First-principles data

Q: What does r²SCAN give for La3Ir2Cu3 (Cmcm)?
A: The ⟨q_Bader⟩(La) is 1.49 e, the ⟨q_Bader⟩(Ir) is -1.51 e and the ⟨q_Bader⟩(Cu) is -0.48 e.

Task: estimate the r2SCAN+rVV10 result for C18H6F18N2 (P-1).
Answer: ⟨q_Bader⟩(C) 0.77 e, ⟨q_Bader⟩(H) 0.11 e, ⟨q_Bader⟩(N) -1.28 e and ⟨q_Bader⟩(F) -0.66 e